- Sc₂FeCo₂ (space group Immm): DFT-r2SCAN unit-cell volume (10 atoms) 154.8 Å³